Crystal; Space group; experiment; Theory; Result
hexagonal BaBr2; P-62m; -; r²SCAN+rVV10 and r²SCAN; "phonon frequency ω of the mode with the highest Raman intensity 126 cm-1; percent of the area under the Raman spectrum due to the strongest band 24; absolute Raman efficiency of the dominant peak 24 ×10⁻⁹ per cm per sr; sum of the scattering efficiencies of all Raman lines 100 ×10⁻⁹ per cm per sr; isotropic average of the electronic dielectric tensor 3.51"
10H-carborundum; P3m1, #156; SiC (phase not stated): electronic permittivity = 6.7 (approximate); r²SCAN; "phonon frequency ω of the mode with the highest Raman intensity 788 cm-1; percent of the area under the Raman spectrum due to the strongest band 34; absolute Raman efficiency of the dominant peak 52 ×10⁻⁹ per cm per sr; sum of the scattering efficiencies of all Raman lines 150 ×10⁻⁹ per cm per sr; isotropic average of the electronic dielectric tensor 6.61"
BaSi₇P₁₀; P1, #1; -; r²SCAN; "phonon frequency ω of the mode with the highest Raman intensity 291 cm-1; percent of the area under the Raman spectrum due to the strongest band 18; absolute Raman efficiency of the dominant peak 3300 ×10⁻⁹ per cm per sr; sum of the scattering efficiencies of all Raman lines 18000 ×10⁻⁹ per cm per sr; isotropic average of the electronic dielectric tensor 10.01"
Ag₂HfF₆; P-62m, #189; -; r²SCAN; "phonon frequency ω of the mode with the highest Raman intensity 510 cm-1; percent of the area under the Raman spectrum due to the strongest band 32; absolute Raman efficiency of the dominant peak 25 ×10⁻⁹ per cm per sr; sum of the scattering efficiencies of all Raman lines 80 ×10⁻⁹ per cm per sr; isotropic average of the electronic dielectric tensor 2.99"
L21 Cu₂TiIn; -; -; r²SCAN; phonon frequency ω of the mode with the highest Raman intensity 138 cm-1
ordered CuIn₀.₅Al₀.₅Se₀.₅S₁.₅; P1, #1; -; r²SCAN; "phonon frequency ω of the mode with the highest Raman intensity 286 cm-1; percent of the area under the Raman spectrum due to the strongest band 27; absolute Raman efficiency of the dominant peak 3600 ×10⁻⁹ per cm per sr; sum of the scattering efficiencies of all Raman lines 13000 ×10⁻⁹ per cm per sr; isotropic average of the electronic dielectric tensor 7.28"
wurtz-stannite AgCd₂GaS₄; -; -; r²SCAN; "phonon frequency ω of the mode with the highest Raman intensity 234 cm-1; percent of the area under the Raman spectrum due to the strongest band 19; absolute Raman efficiency of the dominant peak 330 ×10⁻⁹ per cm per sr; sum of the scattering efficiencies of all Raman lines 1800 ×10⁻⁹ per cm per sr; isotropic average of the electronic dielectric tensor 5.71"
NaGaSiO₄; P6₃, #173; -; r²SCAN; "phonon frequency ω of the mode with the highest Raman intensity 464 cm-1; percent of the area under the Raman spectrum due to the strongest band 56; absolute Raman efficiency of the dominant peak 70 ×10⁻⁹ per cm per sr; sum of the scattering efficiencies of all Raman lines 130 ×10⁻⁹ per cm per sr; isotropic average of the electronic dielectric tensor 2.57"
ordered CdTe₀.₈S₀.₂; R3m, #160; -; r²SCAN+rVV10 and r²SCAN; "phonon frequency ω of the mode with the highest Raman intensity 166 cm-1; percent of the area under the Raman spectrum due to the strongest band 29; absolute Raman efficiency of the dominant peak 830 ×10⁻⁹ per cm per sr; sum of the scattering efficiencies of all Raman lines 2800 ×10⁻⁹ per cm per sr; isotropic average of the electronic dielectric tensor 7.29"